compound & symmetry & functional & result \\
\hline
KNaCa$_2$Cl$_2$Br$_4$ & Amm2 & PET-OMat-S (machine-learned potential) & cell volume V 611.9 Å³; number of formula units Z 2; volume per atom 30.59 Å³ \\
MgTiGa$_2$ & P4/mmm & TM & cell volume V 63.74 Å³; number of atoms in the cell 4 \\